Simulation summary

compound, space group, system, theory, remark, result
Li2Ga3AsTe4, Cmc21, -, r²SCAN+rVV10, -, incompressibility 37 GPa
Cu2ZrSeS2, C2/m, hole carriers, r²SCAN+SOC, "The undoped crystal's own electrons and holes change the coefficient by 10 μV/K or more up to 10¹⁸ per cm³ at 600 K and up to 10¹⁹ at 900 K, and the second set's often at heavier doping and lower temperature too. Those values hang on the gap, and on giving electrons and holes the same relaxation time. r2SCAN usually makes a gap too narrow. HSE06 gives these bands a gap of 1.23 eV", thermoelectric power at 600 K and a carrier density of 1e+18 cm⁻³ 575 μV/K; thermoelectric power at 600 K and a carrier density of 1e+19 cm⁻³ 401 μV/K; thermoelectric power at 600 K and a carrier density of 1e+20 cm⁻³ 225 μV/K; thermoelectric power at 600 K and a carrier density of 1e+21 cm⁻³ 112 μV/K